a dielectric-dependent hybrid + SOC predicts that β-Al0.5In0.25Ga1.25O3/β-Al0.25In0.25Ga1.5O3 grown on β-Ga2O3(−201) (remark: this method failed a lab check: barrier for holes) has a hole barrier from the first layer into the second of 0.029 eV. HSE06 + SOC gives SiGe (75% Ge)/GeSn (12.5% Sn) grown on Ge(001) a hole barrier from the first layer into the second of -0.405 eV and a calculated first layer's gap of 0.788 eV. HSE06 + SOC gives MgZnO (25% Mg)/Mg0.0625Cd0.0625Zn0.875O grown on GaN(0001) (remark: this method failed a lab check: barrier for holes) a hole barrier from the first layer into the second of -0.163 eV. HSE06 + SOC gives Ge/Si0.4375Ge0.46875Sn0.09375 on Ge(001) a hole barrier from the first layer into the second of 0.243 eV, a calculated first layer's gap of 0.716 eV and a calculated second layer's gap of 0.820 eV. a dielectric-dependent hybrid + SOC predicts that β-In0.25Ga1.75O3/β-Al1.25In0.25Ga0.5O3 on β-Ga2O3(−201) (remark: this method failed a lab check: barrier for holes) has a hole barrier from the first layer into the second of 0.293 eV. a dielectric-dependent hybrid + SOC gives β-Al0.25Ga1.75O3/β-AlGaO3 on β-Al0.25Ga1.75O3(010) (remark: this method failed a lab check: barrier for holes) a hole barrier from the first layer into the second of 0.044 eV. a dielectric-dependent hybrid + SOC gives La0.5Bi0.5LuO3/Sr0.5Pb0.5ZrO3 grown on La0.5Bi0.5LuO3(001) a hole barrier from the first layer into the second of -0.213 eV, a calculated first layer's gap of 3.986 eV and a calculated second layer's gap of 4.438 eV. a dielectric-dependent hybrid + SOC gives β-Al0.5In0.25Ga1.25O3/β-(Al0.25Ga0.75)2O3 grown on β-Al0.5In0.25Ga1.25O3(−201) (remark: this method failed a lab check: barrier for holes) a hole barrier from the first layer into the second of 0.147 eV.